- BaIrPdO6 in P312, -2.4% biaxial strain in the (0001) plane, other dimensions held: MACE-MPA-0 (machine-learned potential) ΔE vs. the undeformed cell 13.04 meV per atom, mean biaxial stress (tension positive) -5.733 GPa
- YNi2Ge in P6_3/mmc, No. 194: DFT-r2SCAN maximum ρλ over the transport axes 15.8 ×10⁻¹⁶ Ω m²
- magnesium hexafluorogermanate in Fm-3m, No. 225, holes: HSE06+SOC thermoelectric power at 600 K and a carrier density of 1e+18 cm⁻³ 865 μV/K, thermoelectric power at 600 K and a carrier density of 1e+19 cm⁻³ 666 μV/K, thermoelectric power at 600 K and a carrier density of 1e+20 cm⁻³ 468 μV/K, thermoelectric power at 600 K and a carrier density of 1e+21 cm⁻³ 269 μV/K
- Sc2Pd2Ga in C2/c: DFT-r2SCAN ΔEf -0.85 eV/atom
- ordered Cd0.25Hg0.75Te in I-42m, No. 121: MS-PBEl V/N 35.3 A^3/atom
- amorphous Fe64B22Si14: DFT-r2SCAN (remark: a learned potential made the glass) harmonic heat capacity at 100 K 0.237 J/g·K, harmonic heat capacity at 150 K 0.348 J/g·K, harmonic heat capacity at 200 K 0.418 J/g·K, harmonic heat capacity at 250 K 0.464 J/g·K, harmonic heat capacity at room temperature 0.495 J/g·K, harmonic heat capacity at 400 K 0.532 J/g·K
- ordered La3AsSe1.5S0.5 in C2, No. 5: DFT-r2SCAN lowest zone-centre optic mode frequency (negative when imaginary) 79.82 1/cm
- C7H3CdNO4 in P2_1/c, No. 14: DFT-HSE06 calculated energy band gap of an isolated layer 4.71 eV
- Zr2TiNi2Pd2As4 in Pm: DFT-r2SCAN zirconium 4d occupation number per atom 3.1, occupied Zr 4d band centre relative to EF -3.02 eV, titanium 3d occupation number per atom 2.8, occupied Ti 3d band centre relative to EF -2.31 eV, nickel 3d occupation number per atom 8.9, occupied Ni 3d band centre relative to EF -2.39 eV
- Y2ScAl in Imm2, No. 44: DFT-r2SCAN electronic density of states at the Fermi level N(EF) 0.94 per eV per atom
- YMnAl2 in Cmcm, No. 63: r2SCAN+SOC MAE/V 0.14 MJ/m³, magnetocrystalline anisotropy energy 0.068 meV per magnetic atom, anisotropy field Ba 0.74 T, κ (magnetic hardness) 0.89, theoretical limit of the magnetic energy product (BH)_max 45 kJ/m³, net spin magnetization 0.47 T
- NiCr(PO4)2 in P21/m: r2SCAN+U compression modulus 57 GPa
- Cu2HgGeTe2SSe in Cm, No. 8: DFT-HSE06 (remark: doubtful: it includes the strain energy of another functional's geometry) ΔEf -0.27 eV/atom
- Sc3PuS6 in P21/m: r2SCAN shifted to the HSE06 gap refractive index extrapolated to infinite wavelength 2.79, high-frequency dielectric constant 7.76, n(589 nm) 2.90, optical birefringence (λ → ∞) 0.146, refractive-index anisotropy at 589 nm 0.191, direct absorption edge (α = 1 μm⁻¹) 1.47 eV
- amorphous Al2SiO5, N on O's site, mean over sites: DFT-HSE06 (remark: this method missed its lab check; a learned potential made the glass; HSE06 spreads holes too much in silica) unrelaxed charge transition level from E_VBM, 0 → -1 in the 0 geometry 4.02 eV, EC − Et, vertical transition 0 → -1 1.72 eV, unrelaxed charge transition level from E_VBM, -1 → 0 in the -1 geometry 0.96 eV, EC − Et, vertical transition -1 → 0 4.78 eV
- CaNi2Ga5 in Immm: DFT-r2SCAN reflectance at a wavelength of 450 nm 50 %, reflectance at a wavelength of 550 nm 57 %, reflectance at a wavelength of 633 nm 61 %, reflectance at a wavelength of 650 nm 62 %